Simulation summary

Calculations on Sr4Sc4In3Ga (I4mm, tetragonal) with optPBE-vdW yield a DOS near E_F (about ±0.4 eV) of 0.810 states/eV per atom.
With r2SCAN+rVV10, we obtain for Y2ScTe (Amm2, orthorhombic) a DOS at the Fermi level (SOC included) of 0.42 per eV per atom.
Calculations on In2TaBr8 (P-1, triclinic) with r2SCAN+rVV10 shifted to the HSE06 gap yield a long-wavelength limit of the optical refractive index n_∞ of 2.67, a high-frequency dielectric constant ε_∞ of 7.11, a long-wavelength Δn of 1.328, an optical birefringence at 589 nm of 1.950, a photon energy hν at the 1 per micron onset of direct absorption of 1.20 eV and a calculated onset–gap separation (E_onset − E_gap) of 0.04 eV.
Calculations on v(Se) in HgBeSe2 (I-42d, tetragonal) with r2SCAN with HSE06 band edges yield a trap level E_t − E_v (+2/0) of 0.72 eV, a trap depth E_c − E_t (+2/0) of 1.13 eV, a trap level E_t − E_v (0/-2) of 1.78 eV and a trap depth E_c − E_t (0/-2) of 0.08 eV.
Calculations on a (20-1) slab of CsTh2(PO4)3 (C2/c, monoclinic) (top layer O, then O and O, from the bulk band edges) with r²SCAN yield a surface ionization potential of 7.21 eV.
With r2SCAN+SOC, we obtain for p-type transport in pseudowollastonite-type SrGeO3 (C2/c, monoclinic) a thermoelectric power at 900 K and a carrier density of 1e+18 cm⁻³ of 817 μV/K, a thermoelectric power at 900 K and a carrier density of 1e+19 cm⁻³ of 618 μV/K, a thermoelectric power at 900 K and a carrier density of 1e+20 cm⁻³ of 420 μV/K and a thermoelectric power at 900 K and a carrier density of 1e+21 cm⁻³ of 223 μV/K.
With r²SCAN, we obtain for La3ScS6 (P3m1, trigonal) a hole effective mass (harmonic mean over directions) of 0.623 m_0.
Calculations on 70B2O3–30Na2O glass (mol%) with r2SCAN+rVV10 (remark: a learned potential made the glass) yield a clamped-ion relative permittivity of 2.26 and an ε(0) of 5.59.
Calculations on a (01-12) slab of α-quartz-type GaAsO4 with r²SCAN yield a surface energy of 0.75 J m⁻².
With r2SCAN+rVV10, we obtain for an isolated sheet of Fe2Ga2S5 (P63/mmc, hexagonal) (2-layer stack) (remark: not the ground state) a magnetic moment of 0.89 Bohr magnetons per atom.
Calculations on SrZnAsO (P-3m1, trigonal) (600 K) with r²SCAN yield a lattice thermal conductivity of 4.0 W/(m·K), a phonon thermal conductivity of the isotopically pure crystal of 4.0 W/(m·K), a lattice thermal conductivity at a grain size of 100 nm of 2.7 W/(m·K), a thermal diffusivity α (lattice only) of 1.9 mm²/s, a ρc_v of 2.06 MJ/(m³ K) and a heat-capacity-weighted anharmonic linewidth-to-frequency ratio in percent of 5.1.
With r2SCAN+rVV10, we obtain for LiSc3Br8 (R-3m, rhombohedral) a magnetic moment of 0.17 Bohr magnetons per atom.
With r2SCAN+rVV10 with HSE06 band edges, we obtain for a ZrSi2(010) (Cmcm)/InS(100) (Pnnm) stack (remark: this method failed a lab check: a barrier's change between two metals on one substrate) a Schottky barrier to the conduction band of 0.0621 eV and a Schottky barrier to the valence band of 1.83 eV.
With HSE06, we obtain for a (100) slab of LaSeCl (Pnma, orthorhombic) (7.5 Å thin film) a surface energy of 0.65 J m⁻².
Calculations on IrCoAl2 (P4/mmm, tetragonal) (biaxially strained by +2% in the (001) plane) with PET-OMat-S (machine-learned potential) yield a cell volume per atom of 13.0 A^3/atom.
Calculations on CuZn2AlTe4 (I-42m, tetragonal) with r2SCAN+rVV10 shifted to the HSE06 gap yield a calculated onset–gap separation (E_onset − E_gap) of 0.08 eV, a photon energy hν at the 10 per micron onset of direct absorption of 3.11 eV, a direct-transition absorption coefficient α(589 nm) of 0.00 per μm and an ideal solar cell efficiency for a 0.5 μm thick absorber with direct absorption only of 15.0 %.
With r2SCAN+SOC, we obtain for holes in As2Se2S (R-3m) (remark: The undoped crystal's own electrons and holes change the coefficient by 10 μV/K or more up to 10¹⁸ per cm³ at 600 K and up to 10¹⁹ at 900 K, and the second set's often at heavier doping and lower temperature too. Those values hang on the gap, and on giving electrons and holes the same relaxation time. r2SCAN usually makes a gap too narrow. HSE06 gives these bands a gap of 0.80 eV) a thermoelectric power at 600 K and a carrier density of 1e+18 cm⁻³ of 610 μV/K, a thermoelectric power at 600 K and a carrier density of 1e+19 cm⁻³ of 461 μV/K, a thermoelectric power at 600 K and a carrier density of 1e+20 cm⁻³ of 270 μV/K and a thermoelectric power at 600 K and a carrier density of 1e+21 cm⁻³ of 106 μV/K.
With HSE06+SOC, we obtain for SrCu2SiSe4 (I222, orthorhombic) an intrinsic Seebeck coefficient at 600 K of -45 μV/K and an intrinsic Seebeck coefficient at 900 K of -33 μV/K.
With r²SCAN, we obtain for Co6Ga5 (C2/m) a magnetic moment of 0.74 Bohr magnetons per atom.
Calculations on B20 CoSi (P213, cubic) (300 K) with r²SCAN yield a cubic anharmonic force as a percentage of the harmonic force at classical thermal displacements of 14, a percentage share of four-phonon interactions in the scattering of heat-conducting phonons of 4 and a coherences' conductivity κ_C as a percentage of total lattice thermal conductivity of 1.
With rSCAN, we obtain for Ca3BeN2O (P4/mmm) a cell volume per atom of 14.2 A^3/atom.
Calculations on YBO3 (P-1, triclinic) with r²SCAN yield a single-crystal elastic constant C44 of 38.9 GPa, a single-crystal elastic constant C55 of 59.0 GPa, a single-crystal elastic constant C66 of 70.6 GPa, a single-crystal elastic constant C14 of 4.0 GPa, a single-crystal elastic constant C15 of -55.4 GPa and a single-crystal elastic constant C16 of -41.2 GPa.
With Stillinger-Weber (force field), we obtain for CdHg5S4Te2 (P3m1) (+1% uniaxial strain along [11-20]) a ΔE vs. the undeformed cell of 0.429 meV/atom and a longitudinal stress in uniaxial tension (+) or compression (−) of 0.505 GPa.
With r²SCAN, we obtain for Fr2BaAm2O7 (I4/mmm) an energy above hull (E_hull) of 0.0 meV/atom, a density of 8.53 g cm⁻³ and a ΔH_f (incl. SOC) of -2.610 eV atom⁻¹.
With r²SCAN, we obtain for Nb5MoMn4 (P4/mmm) a n(Nb 4d) per atom summed over filled states of 4.2, a barycentre of the filled part of the Nb 4d band referenced to the Fermi energy of -2.58 eV, a n(Mo 4d) per atom summed over filled states of 5.3, a barycentre of the filled part of the Mo 4d band referenced to the Fermi energy of -2.17 eV, a n(Mn 3d) per atom summed over filled states of 5.9 and a barycentre of the filled part of the Mn 3d band referenced to the Fermi energy of -1.77 eV.
Calculations on Sr3Ag3Au2 (Cmcm, orthorhombic) with r²SCAN yield a bulk modulus B of 38 GPa.
With MACE-MPA-0+D3(BJ) (machine-learned potential), we obtain for InO (I4/mmm, tetragonal) a cell volume per atom of 18.6 A^3/atom.
Calculations on Lu2CdO4 (Fd-3m, cubic) with r2SCAN0, of the electrons alone, at long wavelengths yield a linear birefringence of 0.000 and a refraction index of 1.885.
With r2SCAN+rVV10, we obtain for RuC4O4F6 (P-1) an electric field gradient (EFG) V_zz at ruthenium nuclei of 15.5 ×10²¹ V/m², a Ru quadrupolar asymmetry parameter η_Q of 0.33, an absolute value of eQV_zz/h at the ruthenium nucleus of 172 MHz and a highest nuclear quadrupole resonance frequency of ruthenium of 50.7 MHz.
Calculations on Cu2Zn (Cmmm, orthorhombic) with r²SCAN yield a bulk modulus B of 143 GPa.
With r²SCAN, we obtain for scheelite-type BaWO4 an average Ba Bader charge of 1.69 e, an average W Bader charge of 2.95 e and an average O Bader charge of -1.16 e.
Calculations on TiV4Si3 (I4/mcm, tetragonal) with r²SCAN yield a shear modulus G of 109 GPa, a Young's modulus E of 259 GPa, a Poisson's ratio of 0.19, a density of 5.22 g cm⁻³, a bulk modulus −V(∂P/∂V) of 137 GPa and an elastic anisotropy index Aᵁ of 0.26.